Simulation summary

r2SCAN meta-GGA run on La2MnFeSi2 (#115) finished: conventional cell volume = 128.4 Å³, number of formula units Z = 1
DFT-LDA run on ε-FeSi finished: volume of the unit cell (Z = 4) = 83.86 Å³
r2SCAN-L run on Mg3ZnO (#221) finished: unit-cell volume = 74.17 Å³, number of atoms in the cell = 5
DFT (PBEsol) run on TlGaPAs (R3m) finished: unit cell volume (hexagonal axes) = 596.5 Å³, number of formula units Z = 6
BEEF-vdW run on Na2ZnBr4 (#65) finished: unit cell volume (Z = 2) = 409.9 Å³
DFT (PBEsol) run on Fe2Co4CdSi (#166) finished: unit cell volume (hexagonal axes, 24 atoms) = 278.4 Å³
DFT-LDA run on NaAgPtH4 (#119) finished: volume of the conventional unit cell = 149.5 Å³, number of formula units Z = 2
r2SCAN meta-GGA run on WNiRu (Cmmm) finished: unit cell volume = 160.1 Å³, number of formula units Z = 4